Calculated properties

We ran r2SCAN+D3(BJ) on vanadyl molybdate (VMoO$_5$) (space group P4/n) and found that its unit cell volume (Z = 2) is 179.7 Å³.
We ran r2SCAN+rVV10 on NH$_4$Mo$_2$F$_{13}$ (space group P1) and found that its unit cell volume (20 atoms) is 226.6 Å³ and its volume per atom is 11.33 Å³.